First-principles data

* C21H14O5 [#2]: r2SCAN+rVV10 shifted to the HSE06 gap onset of direct absorption at 1 per μm 3.23 eV, calculated onset above band gap 0.17 eV, onset of direct absorption at 10 per μm 3.58 eV, direct absorption at 589 nm 0.00 per μm, efficiency of an ideal solar cell 0.5 μm thick by direct absorption 2.5 %
* RbNa2CrH6 [Pnnm]: r2SCAN shifted to the HSE06 gap onset of direct absorption at 1 per μm 4.42 eV, calculated onset above band gap 0.42 eV, onset of direct absorption at 10 per μm 5.04 eV, direct absorption at 589 nm 0.00 per μm, efficiency of an ideal solar cell 0.5 μm thick by direct absorption 0.0 %
* Ca2MnO3 [Immm]: r2SCAN+U shifted to the HSE06 gap onset of direct absorption at 1 per μm 4.83 eV, calculated onset above band gap 0.62 eV, onset of direct absorption at 10 per μm 5.64 eV, direct absorption at 589 nm 0.00 per μm, efficiency of an ideal solar cell 0.5 μm thick by direct absorption 0.0 %
* C3H8N4O2 [P21/c]: r2SCAN+rVV10 shifted to the HSE06 gap onset of direct absorption at 1 per μm 4.51 eV, calculated onset above band gap 0.04 eV, onset of direct absorption at 10 per μm 4.59 eV, direct absorption at 589 nm 0.00 per μm, efficiency of an ideal solar cell 0.5 μm thick by direct absorption 0.0 %